First-principles data

## rhombohedral SrNi4O8 (R-3m)
harmonic phonons (r2SCAN+U, with PBEsol+U's Born charges) results
phonon entropy at 298 K calculated with r²SCAN+U: 199 J/(mol K)
vibrational heat capacity Cv at 298 K from r2SCAN+U harmonic phonons: 229 J/(mol K)
minimum phonon frequency over cell-doubling q-points calculated with r2SCAN+U (negative values indicate imaginary modes): 46 1/cm
r2SCAN+U top-to-bottom frequency ratio of the first phonon gap (1 if gapless): 1
r2SCAN+U wavenumber of the highest optical mode at Γ excluding the non-analytical term: 653 1/cm
imaginary soft-mode frequency from r2SCAN with a Hubbard U correction (most negative value, 0 if none): 0 1/cm

## monoclinic AlV3O9 (C2/c)
DFT (r2SCAN) results
CV,m at 50 K: 36 J/(mol K)
CV,m at 100 K: 94 J/(mol K)
CV,m at 200 K: 179 J/(mol K)
CV,m at 298 K: 228 J/(mol K)
CV,m at 600 K: 289 J/(mol K)
CV,m at 1000 K: 309 J/(mol K)

## monoclinic Fe8Co2Rh (C2/m)
DFT (r2SCAN) results
energy above the ground-state hull: 24 meV per atom
cohesive energy: 4.88 eV per atom
density of states at the Fermi energy: 0.34 per eV per atom
unrenormalised electronic heat capacity coefficient: 8.8 mJ/(mol K²)
theoretical density: 8.48 g/cm³

## orthorhombic Zr3OsB4 (Pmmm)
r2SCAN, quasi-harmonic to first order, at constant pressure, with the electrons' part, if any results
heat capacity at constant pressure at room temperature (r2SCAN): 149.6 J/(mol K)